{"formula": "YZr₅Si₅O₂₀(PO₄)", "sg": "C222", "xc": "r2SCAN shifted to the HSE06 gap", "refractive index extrapolated to infinite wavelength": 1.86, "optical permittivity ε_opt": 3.48, "589 nm refractive index": 1.89, "long-wavelength refractive-index anisotropy": 0.076, "birefringence at 589 nm": 0.079, "reciprocal dispersive power": 52}
{"formula": "CaPtAuAl₅", "sg": "Imm2", "xc": "DFT-r2SCAN", "C44 [GPa]": 48.2, "C55 [GPa]": 52.0, "C66 [GPa]": 55.9}
{"formula": "(011)-oriented YAgSe₂ surface", "sg": "P2₁2₁2₁", "case": "Ag-terminated, with Se beneath, from the bulk band edges", "xc": "DFT-HSE06", "surface ionization potential [eV]": 5.8}
{"formula": "NH₄(HF)₇F", "sg": "P2₁/c", "xc": "DFT-HSE06", "calculated band gap E_g [eV]": 10.0}
{"formula": "M'-YTaO4", "sg": "P2/c", "case": "+2% biaxial strain in the (100) plane", "xc": "DFT-PBEsol", "lowest Γ-point phonon frequency excluding acoustic modes (imaginary reported as negative) [1/cm]": 106.1, "one-third of the trace of the high-frequency dielectric tensor": 4.655, "long-wavelength refractive index n_∞ averaged over polarisation directions": 2.158}
{"formula": "TaPd", "sg": "P4/nmm", "case": "-1.5% (001) biaxial strain", "xc": "DFT-HSE06", "remark": "without LO-TO splitting", "highest Γ-point phonon frequency [1/cm]": 211}
{"formula": "β-AlGa₀.₇₅In₀.₂₅O₃/β-Ga₂O₃ heterojunction, (010) orientation, at the in-plane lattice constant of β-Ga₂O₃", "xc": "a dielectric-dependent hybrid with spin–orbit coupling", "conduction band offset of β-Ga2O3 with respect to β-AlGa0.75In0.25O3 [eV]": -0.623, "calculated bandgap of β-AlGa0.75In0.25O3 [eV]": 5.73, "calculated bandgap of β-Ga₂O₃ [eV]": 5.04}
{"formula": "CuMgInTe₃", "sg": "Cm", "xc": "r2SCAN+rVV10", "heat of formation [eV/atom]": -0.5}
{"formula": "K₃PaPu₂S₆", "sg": "C2/m", "xc": "r2SCAN+rVV10", "saturation magnetic polarisation J_s [T]": 0.44, "DOS spin polarization at E_F [%]": 100}
{"formula": "BaCa₂Sb₂", "sg": "P3̄m1", "xc": "r2SCAN+rVV10", "modulus of rigidity (G) [GPa]": 19, "Young's modulus [GPa]": 48}
{"formula": "Ti₄PbSiN₂", "sg": "P2/m", "xc": "DFT-HSE06", "cell volume per atom [Å3/atom]": 14}
{"formula": "MgZnTe₂", "sg": "R3m", "case": "p-type conduction", "xc": "HSE06 with spin–orbit coupling", "Seebeck coefficient (1e+18 cm⁻³ doping, 300 K) [uV/K]": 457, "Seebeck coefficient (1e+19 cm⁻³ doping, 300 K) [uV/K]": 271, "Seebeck coefficient (1e+20 cm⁻³ doping, 300 K) [uV/K]": 125, "Seebeck coefficient (1e+21 cm⁻³ doping, 300 K) [uV/K]": 33}
{"formula": "Ag₂Al₂Te₃S", "sg": "C2", "xc": "DFT-HSE06", "calculated band gap E_g [eV]": 2.2}
{"formula": "a-Ni₅₅Si₁₄N₃₁", "xc": "DFT-r2SCAN", "remark": "a learned potential made the glass", "specific heat capacity in the harmonic approximation at 500 K [J/g·K]": 0.555, "specific heat capacity in the harmonic approximation at 600 K [J/g·K]": 0.571}
{"formula": "BaSr2Sc2O6", "sg": "I4/mmm", "xc": "DFT-r2SCAN", "energy above hull (E_hull) [meV/atom]": 55, "cohesive energy per atom [eV/atom]": 6.12, "crystal density [g/cm^3]": 4.77}
{"formula": "ScHf₃N₄", "sg": "C2/m", "xc": "DFT-r2SCAN", "K_0 [GPa]": 264}
{"formula": "Si₂N₂O (disilicon dinitride oxide)", "sg": "Cmc2₁", "case": "(N_O + Hᵢ) complex", "xc": "DFT-HSE06", "pair binding energy (energy released on pairing) for N_O[0] + Hᵢ[+] → (N_O-Hᵢ)[+] [eV]": 0.79, "pair binding energy (energy released on pairing) for N_O[-] + Hᵢ[+] → (N_O-Hᵢ)[0] [eV]": 2.89, "pair binding energy (energy released on pairing) for N_O[-] + Hᵢ[-] → (N_O-Hᵢ)[2-] [eV]": -0.52}
{"formula": "MnSnO₄", "sg": "I4₁md", "xc": "r2SCAN+U", "K_0 [GPa]": 218}
{"formula": "Ti₂MoGa", "sg": "P4/mmm", "xc": "DFT-r2SCAN", "Ti 3d contribution to N(E_F) in states per eV per Ti atom": 0.64, "Mo 4d contribution to N(E_F) in states per eV per Mo atom": 0.56, "Ga 4s contribution to N(E_F) in states per eV per Ga atom": 0.011, "Ga 4p contribution to N(E_F) in states per eV per Ga atom": 0.29}
{"formula": "Nb3Se5", "sg": "P1", "xc": "DFT-r2SCAN", "heat of formation [eV/atom]": -1.0}
{"formula": "Mg3Al2Si3O12", "sg": "Ia-3d", "case": "Be on Al's site", "xc": "r2SCAN with HSE06 band edges", "remark": "further charges may be stable", "emission FWHM at 300 K for electron capture in charge state 0 [eV]": 0.88}
{"formula": "C₆H₁₈O₈P₂Zn", "sg": "C2/c", "xc": "r2SCAN+rVV10", "bulk/shear modulus ratio": 2.02, "P-wave velocity V_P [km/s]": 3.93, "transverse elastic wave velocity v_t [km/s]": 2.15, "Debye sound velocity v_D [km/s]": 2.40, "Debye temperature T_D [K]": 342, "κ_min [W/m-K]": 1.1}
{"formula": "Pt₂Sn₃ deposited on CdZnTe₂ (110)", "xc": "r2SCAN with HSE06 band edges", "remark": "this method failed its lab check", "electron injection barrier [eV]": 0.77, "hole injection barrier [eV]": 0.70}
{"formula": "Bi2GeS4", "sg": "R-3m", "case": "S 2p3/2 core level", "xc": "DFT-HSE06", "BE relative to the VBM [eV]": 160.30}
{"formula": "BaNiF6", "sg": "R-3m", "xc": "a search for hops corrected in HSE06 (with a learned potential, which alone relaxed some or all structures)", "remark": "here with no correction for the supercell's size", "activation energy for fluorine migration in all three dimensions by the vacancy mechanism, calculated with HSE06 [eV]": 0.658}
{"formula": "Y₂Sc₂Sn₂N", "sg": "I4/mmm", "xc": "DFT-r2SCAN", "Y 4d contribution to N(E_F) in states per eV per Y atom": 0.89, "Sc 3d contribution to N(E_F) in states per eV per Sc atom": 0.82, "Sn 5s contribution to N(E_F) in states per eV per Sn atom": 0.004, "Sn 5p contribution to N(E_F) in states per eV per Sn atom": 0.073, "N 2p contribution to N(E_F) in states per eV per N atom": 0.041}
{"formula": "AlB2-type tantalum diboride", "sg": "P6/mmm", "xc": "RPA@r2SCAN", "heat of formation [eV/atom]": -0.7, "measured": "formation enthalpy = -209.2 kJ/mol (hexagonal, 298 K)"}
{"formula": "TiNbSi4C6", "sg": "Pmm2", "xc": "MACE-MPA-0 (machine-learned potential)", "remark": "without LO-TO splitting", "highest Γ-point phonon frequency [1/cm]": 767}
{"formula": "YRh₃In₂", "sg": "P3̄m1", "xc": "DFT-r2SCAN", "mean Bader charge on yttrium atoms [e]": 1.65, "mean Bader charge on rhodium atoms [e]": -0.88, "mean Bader charge on indium atoms [e]": 0.50}
{"formula": "Rb₂SeI₆", "sg": "Fm3̄m", "xc": "DFT-r2SCAN", "calculated band gap E_g [eV]": 0.9}
{"formula": "Tl₂NbBr₄Cl₂", "sg": "C2/m", "xc": "r2SCAN+rVV10", "minimum Nb–Cl interatomic distance [angstrom]": 2.35, "minimum Nb–Br interatomic distance [angstrom]": 2.61, "minimum Tl–Br interatomic distance [angstrom]": 3.32}
{"formula": "LaGaI4", "sg": "C2/m", "xc": "r2SCAN+rVV10", "mean La Bader volume [Å3]": 23.3, "mean Ga Bader volume [Å3]": 24.3, "mean I Bader volume [Å3]": 51.6}